According to r²SCAN, Mn₆GeSi (space group P4/mmm) has a colour CIELAB (L*) of 78, a colour CIELAB (a*) of 0.00, a colour CIELAB (b*) of 3 and a colour CIELAB (C*) of 3.
At the r²SCAN level, Ca₂Zn (space group I4/mcm) shows a colour CIELAB (L*) of 93, a colour CIELAB (a*) of -2, a colour CIELAB (b*) of 10 and a colour CIELAB (C*) of 10.
According to r²SCAN, Pt₅CdSb (space group P4/mmm) has a colour CIELAB (L*) of 86, a colour CIELAB (a*) of -1, a colour CIELAB (b*) of 3 and a colour CIELAB (C*) of 3.
At the r²SCAN level, Y₂ScIr₂ (space group P4/mbm) shows a colour CIELAB (L*) of 78, a colour CIELAB (a*) of 0.00, a colour CIELAB (b*) of -1 and a colour CIELAB (C*) of 1.
At the r²SCAN level, Y₂Ni₄GeSb₃ (space group P-4m2) shows a colour CIELAB (L*) of 76, a colour CIELAB (a*) of -1, a colour CIELAB (b*) of 3 and a colour CIELAB (C*) of 3.
According to r²SCAN, ScZrF₆ (space group Fm-3m) has a colour CIELAB (L*) of 2, a colour CIELAB (a*) of 3, a colour CIELAB (b*) of -12 and a colour CIELAB (C*) of 12.
At the r²SCAN level, Y₂NiIr (space group Fm-3m) shows a colour CIELAB (L*) of 70, a colour CIELAB (a*) of 7, a colour CIELAB (b*) of 5 and a colour CIELAB (C*) of 8.
According to r2SCAN+rVV10, Na₃Tl₂NbSe₆ (space group C2/m) has a colour CIELAB (L*) of 60, a colour CIELAB (a*) of -1, a colour CIELAB (b*) of 10 and a colour CIELAB (C*) of 10.
According to r²SCAN, ScZrSnC (space group P-3m1) has a colour CIELAB (L*) of 78, a colour CIELAB (a*) of -4, a colour CIELAB (b*) of 8 and a colour CIELAB (C*) of 8.
At the r²SCAN level, Hf₅Rh₆Pd (space group Immm) shows a colour CIELAB (L*) of 73, a colour CIELAB (a*) of 1, a colour CIELAB (b*) of 2 and a colour CIELAB (C*) of 2.
According to r²SCAN, CuAu-type MgIn has a colour CIELAB (L*) of 93, a colour CIELAB (a*) of -1, a colour CIELAB (b*) of 0.00 and a colour CIELAB (C*) of 2.
At the r2SCAN+rVV10 level, La4ReBr5 (space group C2/m) shows a colour CIELAB (L*) of 60, a colour CIELAB (a*) of 1, a colour CIELAB (b*) of -6 and a colour CIELAB (C*) of 6.
At the r²SCAN level, YPd₂ (space group Cmcm) shows a colour CIELAB (L*) of 74, a colour CIELAB (a*) of -2, a colour CIELAB (b*) of 2 and a colour CIELAB (C*) of 3.
At the r²SCAN level, Th3AlC3 (space group P4/mmm) shows a colour CIELAB (L*) of 72, a colour CIELAB (a*) of 0.00, a colour CIELAB (b*) of 2 and a colour CIELAB (C*) of 2.
According to r²SCAN, RuIr6Cu (space group P4/mmm) has a colour CIELAB (L*) of 90, a colour CIELAB (a*) of 1, a colour CIELAB (b*) of 1 and a colour CIELAB (C*) of 2.
According to r²SCAN, TaNbMn₂ (space group Fm-3m) has a colour CIELAB (L*) of 83, a colour CIELAB (a*) of -1, a colour CIELAB (b*) of 0.00 and a colour CIELAB (C*) of 1.
At the r²SCAN level, YTi₄N₆ (space group Cmcm) shows a colour CIELAB (L*) of 63, a colour CIELAB (a*) of -1, a colour CIELAB (b*) of -10 and a colour CIELAB (C*) of 10.
At the r²SCAN level, TiAu₄Al (space group Cmmm) shows a colour CIELAB (L*) of 77, a colour CIELAB (a*) of 3, a colour CIELAB (b*) of 3 and a colour CIELAB (C*) of 4.
At the r²SCAN level, LaRuIrGa₂ (space group I-4m2) shows a colour CIELAB (L*) of 78, a colour CIELAB (a*) of -1, a colour CIELAB (b*) of 8 and a colour CIELAB (C*) of 8.
According to r²SCAN, ScHf₂B₆ (space group P6/mmm) has a colour CIELAB (L*) of 72, a colour CIELAB (a*) of 0.00, a colour CIELAB (b*) of -5 and a colour CIELAB (C*) of 5.
At the r²SCAN level, Y₂Cu₄AuGa₃ (space group P-4m2) shows a colour CIELAB (L*) of 83, a colour CIELAB (a*) of 4, a colour CIELAB (b*) of 26 and a colour CIELAB (C*) of 27.
According to r²SCAN, BaIn₂Al₂ (space group I4/mmm) has a colour CIELAB (L*) of 82, a colour CIELAB (a*) of 0.00, a colour CIELAB (b*) of -4 and a colour CIELAB (C*) of 4.
At the r²SCAN level, Y₄ScIr₅ (space group P4/mmm) shows a colour CIELAB (L*) of 78, a colour CIELAB (a*) of 5, a colour CIELAB (b*) of 26 and a colour CIELAB (C*) of 27.
At the r²SCAN level, Mg₆NiAg₅ (space group Immm) shows a colour CIELAB (L*) of 88, a colour CIELAB (a*) of -3, a colour CIELAB (b*) of -5 and a colour CIELAB (C*) of 6.